Simulation summary

rhombohedral magnesium metasilicate (R32), external pressure of 6 GPa
functional: DFT (r2SCAN)
frequency of the lowest Γ-point optical mode (negative values denote imaginary frequencies): 246.5 cm-1
average lattice thermal conductivity at room temperature: 23.52 W/(m·K)
κ$_L$ perpendicular to c at room temperature: 21.17 W/(m·K)
lattice thermal conductivity in the c direction at room temperature: 28.23 W/(m·K)
average lattice thermal conductivity of the isotopically pure crystal at room temperature: 23.86 W/(m·K)
lab value: MgSiO3 (enstatite, Pbca) at ambient pressure: thermal conductivity 4.34 W/(m K) (293 K)

In$_4$Te$_3$ (010)/PbSe (100) junction
functional: r2SCAN+rVV10 with HSE06 band edges
valence band lineup (In$_4$Te$_3$ measured from PbSe): 0.24 eV

monoclinic trilithium diindium tris(phosphate)
functional: DFT (r2SCAN)
convex hull distance ΔE$_{hull}$: 7 meV/atom
cohesive energy of the solid: 5.07 eV per atom
theoretical density: 3.80 g/cm^3
lab value: density 3.78 g/cm³ (β, monoclinic high-temperature modification, calculated from lattice parameters)

tetragonal Zn$_2$CuRh$_5$B$_2$ (P4/mbm)
functional: DFT (r2SCAN)
unscreened free-carrier plasma energy ħω_p: 4.64 eV
lowest principal unscreened plasma frequency: 2.64 eV
lowest volume plasmon energy E$_p$: 15.77 eV
quasi-static Q$_{LSPR}$ (−ε$_1$/ε$_2$) at 633 nm: 0.12
α$_s$ (opaque sample): 39 %
daylight transmission at 10 nm thickness: 27 %

hexagonal SnLa$_3$LiS$_7$ (P6$_3$)
functional: DFT (r2SCAN)
occupation n_3p per S atom: 4.7
barycentre of the filled part of the S 3p band referenced to the valence band edge E$_v$: -1.85 eV

tetragonal Ga$_2$Pd$_9$Sr (I4$_1$/amd)
functional: DFT (r2SCAN)
ε$_2$ at 3 eV excluding the intraband (Drude) term: 14
ε$_2$ at 5 eV excluding the intraband (Drude) term: 4.5

wurtzite aluminium nitride (P6$_3$mc), B at the Al position paired with a N monovacancy
functional: PBE0
remark: B_Al–v_N can rearrange into a lower defect
complex binding energy (B$_{Al}^{×}$ + V$_{N}^{•••}$ -> (B$_{Al}$-V$_{N}$)$^{•••}$, > 0 is attractive): 2.12 eV
complex binding energy (B$_{Al}^{×}$ + V$_{N}^{••}$ -> (B$_{Al}$-V$_{N}$)$^{••}$, > 0 is attractive): 1.58 eV
complex binding energy (B$_{Al}^{×}$ + V$_{N}^{•}$ -> (B$_{Al}$-V$_{N}$)$^{•}$, > 0 is attractive): 1.10 eV
complex binding energy (B$_{Al}^{×}$ + V$_{N}^{×}$ -> (B$_{Al}$-V$_{N}$)$^{×}$, > 0 is attractive): 0.69 eV
complex binding energy (B$_{Al}^{×}$ + V$_{N}$′ -> (B$_{Al}$-V$_{N}$)′, > 0 is attractive): 0.73 eV

PdAl (P213)
functional: DFT (r2SCAN)
shear modulus: 73.8 GPa
Young's modulus (Y): 193 GPa
Poisson's coefficient ν: 0.31
theoretical density: 7.70 g/cm^3
K: 166 GPa
universal anisotropy index A^U: 0.02
lab value: PdAl (rhombohedral, R-3): density 7.75 g/cm³ (298 K, X-ray density, X-ray diffraction)

tetragonal Zn$_3$Ti$_5$ (P4/mmm)
functional: DFT (r2SCAN)
formation energy from the elements: -0.20 eV per atom

tetragonal Ga$_3$Ru$_2$ (I4/mmm)
functional: hybrid DFT (HSE06)
frequency of the lowest Γ-point optical mode (negative values denote imaginary frequencies): 113.0 cm-1

Ni3Rh4Ge (I4/mmm)
functional: DFT (r2SCAN)
shear modulus: 81.6 GPa
Young's modulus (Y): 218 GPa
Poisson's coefficient ν: 0.34
theoretical density: 10.7 g/cm^3
K: 222 GPa
universal anisotropy index A^U: 1.4

monoclinic Ba$_2$SiO$_2$S$_2$ (P2$_1$/m)
functional: hybrid DFT (HSE06)
calculated bandgap energy: 4.33 eV

monoclinic Y$_5$CaSb$_6$ (C2/m)
functional: r2SCAN+rVV10
unscreened free-carrier plasma energy ħω_p: 2.74 eV
lowest volume plasmon energy E$_p$: 14.78 eV
α$_s$ (opaque sample): 62 %
daylight transmission at 10 nm thickness: 46 %
width of the hyperbolic region: 0.00 eV
avg. Im ε$_{inter}$ for λ from 800 to 2500 nm: 13

La3Ni2Zn9 (Immm)
functional: DFT (r2SCAN)
density of states at the Fermi level: 0.54 per eV per atom

Hg2TaF6 (Cmmm)
functional: r2SCAN+rVV10
ε$_2$ at 0.5 eV excluding the intraband (Drude) term: 0.00
ε$_2$ at 0.75 eV excluding the intraband (Drude) term: 0.00
ε$_2$ at 1 eV excluding the intraband (Drude) term: 0.00
ε$_2$ at 1.25 eV excluding the intraband (Drude) term: 0.00
ε$_2$ at 1.5 eV excluding the intraband (Drude) term: 0.00
ε$_2$ at 2 eV excluding the intraband (Drude) term: 0.00

trigonal CuAgF$_6$ (P312)
functional: DFT (r2SCAN)
net magnetization: 0.00 μ_B/atom

orthorhombic Zn$_2$Cu$_5$Mg (Immm)
functional: DFT (r2SCAN)
Cu-3d N(E$_F$) per eV per Cu atom: 0.090
Zn-3d N(E$_F$) per eV per Zn atom: 0.007

cubic AlIrCoFe (F$\bar{4}$3m)
functional: DFT (r2SCAN)
μ$_{0M}$: 1.15 T
spin polarisation P(E$_F$): 100 %

monoclinic RhSrSi$_2$ (P2$_1$/m)
functional: DFT (r2SCAN)
C46: -3.7 GPa

hexagonal InSc$_2$Te (P6$_3$/mmc)
functional: DFT (LDA)
formation energy from the elements: -0.77 eV per atom

orthorhombic GaInCa$_2$Te$_5$ (Cmc2$_1$)
functional: r2SCAN+rVV10
theoretical density: 5.42 g/cm^3

trirutile nickel(II) antimonate, T = 600 K
functional: r2SCAN+U
κ$_{ph}$ ∥ a: 12 W/(m·K)
κ$_L$ along b: 12 W/(m·K)
c-axis lattice thermal conductivity: 15 W/(m·K)

La3CuSnSe7 (P63)
functional: r2SCAN + spin-orbit coupling
intrinsic S at T = 900 K (DOS scattering model): -332 μV/K

tetragonal Ni$_{12}$Ge$_3$Sb (P4/mmm)
functional: DFT (r2SCAN)
volume-normalised absorption cross-section of a small spherical particle in water over 400–700 nm: 18 μm²/μm³
volume-normalised absorption cross-section of a small spherical particle in water over 700–1350 nm: 2.4 μm²/μm³